Q: What does HSE06 with independent particles give for zirconium oxysulfide (Pnma, #62)?
A: The Abbe number ν$_{d}$ calculated with HSE06 bands is 14.5, the ion-clamped IPA dielectric constant computed on HSE06 bands is 7.11 and the α$_{HSE06}$(193 nm) is 137.75 per μm.

Q: What does r²SCAN + SOC give for magnesium telluride (P6$_{3}$/mmc, #194)?
A: The r2SCAN+SOC band gap is 1.21 eV.
Experiment gives MgTe (phase not stated) a band gap of 3.49 eV.

Q: What does r2SCAN give for Pr$_{3}$Si$_{6}$N$_{11}$ (P4bm, #100)?
A: The elastic tensor component C$_{11}$ is 314 GPa, the elastic tensor component C$_{12}$ is 133 GPa, the elastic tensor component C$_{13}$ is 72.8 GPa, the elastic tensor component C$_{33}$ is 293 GPa, the elastic tensor component C$_{44}$ is 95.4 GPa and the elastic tensor component C$_{66}$ is 146 GPa.

Task: estimate the r2SCAN result for CsGd(SO4)2 (P-3).
Answer: asymptotic Curie temperature -0.33 K

Task: estimate the r2SCAN result for Mo$_{3}$Zr$_{2}$Si$_{4}$ (P2$_{1}$/c, #14).
Answer: interband ε$_{2}$ at 0.5 eV 87, interband ε$_{2}$ at 0.75 eV 53, interband ε$_{2}$ at 1 eV 40, interband ε$_{2}$ at 1.25 eV 30, interband ε$_{2}$ at 1.5 eV 27 and interband ε$_{2}$ at 2 eV 19

Q: What does HSE06+D3 give for GaInAg$_{2}$Po$_{4}$ (I$\bar{4}$, #82)?
A: The volume per atom is 33.8 Å3/atom.

Q: What does r²SCAN+rVV10 with HSE06 band edges give for C$_{Bi}$ in Bi$_{2}$Mg$_{2}$Ba (P$\bar{3}$m1, #164) (under the most favorable growth conditions for the defect)?
A: The charge-state 0 formation energy (E$_{F}$ at the VB maximum) is 3.07 eV and the charge-state -1 formation energy (E$_{F}$ at the VB maximum) is 3.09 eV.

Q: What does r2SCAN give for HfSn$_{2}$SiO$_{8}$ (Cmmm, #65)?
A: The frequency of the lowest Γ-point optical mode (negative values denote imaginary frequencies) is 79.03 cm^-1, the average lattice thermal conductivity at 300 K is 13.63 W/mK and the mean phonon thermal conductivity κ$_{ph}$ at 300 K, excluding phonon-isotope scattering is 13.84 W/mK.

Q: What does r²SCAN+rVV10 give for Ag$_{5}$Cl$_{7}$ (P$\bar{1}$, #2)?
A: The Ag 4d projected DOS at the Fermi level (states/eV per Ag atom) is 0.31 and the Cl 3p projected DOS at the Fermi level (states/eV per Cl atom) is 0.30.

Task: estimate the r2SCAN result for Mn$_{7}$GeN$_{2}$ (P4/mmm, #123).
Answer: largest site-resolved magnetic moment 4.07 μB, μ$_{0M}$ 0.24 T, absolute DOS spin polarization at E$_{F}$ 18 % and ferromagnetic stabilization energy relative to the lowest competing magnetic order -120 meV per magnetic atom

Task: estimate the r2SCAN result for Sr2CeNpN4 (P2/m).
Answer: per-atom electron population of the occupied Ce(5d) states 1.7, occupied Ce 5d band centre relative to the VBM -2.83 eV, per-atom electron population of the occupied Ce(4f) states 0.9, occupied Ce 4f band centre relative to the VBM -1.80 eV, per-atom electron population of the occupied Np(6d) states 1.7 and occupied Np 6d band centre relative to the VBM -2.90 eV

Task: estimate the r2SCAN result for Hg$_{2}$Cs$_{2}$Br$_{2}$I$_{3}$Cl (Pm, #6) (+1.6% uniaxial deformation along [001]).
Answer: volume per atom 46.0 Å3/atom